Al1 Mn1 Pb1 (Pnma) was studied in HSEsol, where its unit cell volume equals 251.5 Å³ and its number of atoms in the cell equals 12.